Calculated properties

formula  space group  functional  remark  energy relative to the composition-weighted average of AlB₃P₂As₂ and AlB₃N₂As₂ in their Cmm2 forms [meV/atom]
AlB3PNAs2  Cm  DFT (PBEsol)  doubtful: the cell and its end members may not have kept one structure  86.29